Calculated properties

r2SCAN+rVV10 run on BaEuMgBi2 in Cmc21 finished: E_above_hull = 0.0 meV atom⁻¹, crystal binding energy relative to isolated atoms = 3.32 eV per atom, density of states at the Fermi level = 0.07 per eV per atom, bare linear specific-heat coefficient γb = 0.80 mJ/(mol K²), calculated density = 6.81 g/cm^3, heat of formation with spin-orbit effects included = -0.992 eV per atom
r2SCAN run on LiAcPt2In in I-4m2 finished: E_above_hull = 0.0 meV atom⁻¹, crystal binding energy relative to isolated atoms = 4.74 eV per atom, density of states at the Fermi level = 0.35 per eV per atom, bare linear specific-heat coefficient γb = 4.10 mJ/(mol K²), calculated density = 11.3 g/cm^3, heat of formation with spin-orbit effects included = -0.939 eV per atom